Simulation summary

1. CaGeO3 (I4_1/a), N replacing O (N_O), crystallographic site 16f, atomic coordinates (0.14, 0.47, 0.56): r²SCAN with HSE06 band edges (remark: further charges may be stable) zero-phonon energy for electron capture at a centre of charge 0 2.32 eV, reorganisation energy λ for electron capture by a centre of charge 0 1.20 eV, mean phonon energy ħω for electron capture at q = 0 60 meV, lower bound on the HR factor for electron capture at charge 0 20.1, classical ΔE_b for nonradiative electron capture at charge 0 0.26 eV, emission peak energy for radiative electron capture in charge state 0 1.13 eV
2. Li5TaO5 (C2/m), Cl replacing O (Cl_O), 4i site at (0.16, 0, 0.82): r²SCAN with HSE06 band edges (remark: further charges may be stable) ZPL energy for hole capture by the 0 charge state 4.43 eV, Franck–Condon relaxation energy on hole trapping by the 0 charge state 0.91 eV, mean phonon energy ħω for hole capture at q = 0 90 meV, lower limit of the Huang-Rhys parameter for hole capture at q = 0 10.1, classical hole capture barrier (q = 0) 3.43 eV, vertical emission energy for radiative hole capture by the 0 state 3.53 eV
3. SnGeS3 (P2_1/c), antisite S on the Sn sublattice (S_Sn): r²SCAN+rVV10 with HSE06 band edges (remark: further charges may be stable) zero-phonon energy for electron capture at a centre of charge +1 2.01 eV, reorganisation energy λ for electron capture by a centre of charge +1 0.47 eV, mean phonon energy ħω for electron capture at q = +1 30 meV, lower bound on the HR factor for electron capture at charge +1 15.8, classical ΔE_b for nonradiative electron capture at charge +1 1.28 eV, emission peak energy for radiative electron capture in charge state +1 1.55 eV
4. tetragonal BaTiO3 (P4mm), Ni replacing Ti (Ni_Ti): r²SCAN with HSE06 band edges (remark: further charges may be stable; By its imaginary polar vibration the perfect crystal would distort at 0 K, and these numbers are for the undistorted form) zero-phonon energy for electron capture at a centre of charge 0 2.32 eV, mean phonon energy ħω for electron capture at q = 0 62 meV, lower bound on the HR factor for electron capture at charge 0 18.9, classical ΔE_b for nonradiative electron capture at charge 0 0.28 eV, emission peak energy for radiative electron capture in charge state 0 1.15 eV